DFT results

At the DFT-r2SCAN level, orthorhombic CaIrPb2 (space group #63) (biaxially strained by +1% in the (001) plane) shows a maximum distance from Ir to its first-shell neighbors of 3.309 Å and a lattice strain perpendicular to the (001) planes of -1.339 %.